Computed values

AgP$_2$O$_6$ (space group Cmcm) by r2SCAN -> Bader partial charge averaged over Ag sites 1.20 e, Bader partial charge averaged over P sites 3.88 e, Bader partial charge averaged over O sites -1.49 e
Bi3MgZn2O8 (space group P-1) by r2SCAN -> worst-axis ρ$_{0λ}$ 142 ×10⁻¹⁶ Ω m², transport spin polarization P$_t$ -15 %
Cs2NaMnF6 (space group I4/mmm) by r²SCAN+U -> magnetization M 0.40 μB/atom
Zr2Ga on BeTe(110) by r2SCAN -> energy per unit interface area 0.36 J/m²